Simulation summary

Formula  Space group  Functional  Result
Ga3Hf5  P6_3/mcm  r2SCAN  elastic constant C11 249 GPa; elastic constant C12 96.0 GPa; elastic constant C13 58.0 GPa; elastic constant C33 236 GPa; elastic constant C44 78.1 GPa
CaPt3P  P4mm  r2SCAN  elastic constant C11 210 GPa; elastic constant C12 110 GPa; elastic constant C13 130 GPa; elastic constant C33 267 GPa; elastic constant C44 59.6 GPa; elastic constant C66 76.7 GPa